First-principles data

Crystal; Space group; Method; Result
LiCa2RuO6; No. 14; r²SCAN; "E_above_hull 43 meV/atom; cohesion energy 4.97 eV per atom; density of states at the Fermi energy 0.39 per eV per atom; bare linear specific-heat coefficient γ_b 9.1 mJ/(mol K²); D_calc 4.21 g/cm^3"
UNpGa; No. 2; r²SCAN; "E_above_hull 89 meV/atom; cohesion energy 4.45 eV per atom; density of states at the Fermi energy 1.21 per eV per atom; bare linear specific-heat coefficient γ_b 8.52 mJ/(mol K²); D_calc 15.19 g/cm^3; formation energy with SOC -0.208 eV per atom"
Zr4SnC2Bi; P-6m2; r²SCAN; "E_above_hull 22 meV/atom; cohesion energy 6.25 eV per atom; density of states at the Fermi energy 0.44 per eV per atom; bare linear specific-heat coefficient γ_b 8.32 mJ/(mol K²); D_calc 8.05 g/cm^3; formation energy with SOC -0.803 eV per atom"
VCu6Zn5; Cmmm; r²SCAN; "E_above_hull 50 meV/atom; cohesion energy 2.99 eV per atom; density of states at the Fermi energy 0.28 per eV per atom; bare linear specific-heat coefficient γ_b 7.9 mJ/(mol K²); D_calc 8.32 g/cm^3"